First-principles data

[DFT-PBEsol] BiBa2KO5 [#71]: shear modulus (Hill average) = 25.82 GPa, Young's modulus (Hill average) = 69.51 GPa, Poisson's ratio (Hill average) = 0.346, longitudinal speed of sound in a polycrystal = 4.278 km/s, transverse speed of sound in a polycrystal = 2.075 km/s
[DFT (r2SCAN)] Y2ZnTiO6 [P21/c]: elastic constant (C46) = 4.0 GPa
[r2SCAN+rVV10] SnBa3S5 [#140]: electrons per atom (filled shells, Ba 5p) = 6.0, band centre from the valence band top (filled shells, Ba 5p) = -12.58 eV, electrons per atom (filled shells, Sn 5s) = 1.1, band centre from the valence band top (filled shells, Sn 5s) = -9.34 eV, electrons per atom (filled shells, Sn 5p) = 2.1, electrons per atom (filled shells, S 3p) = 5.1
[DFT (LDA)] Bi3SbSeTe5 [#160], pressurized to 1 GPa: theoretical band gap = 0.18 eV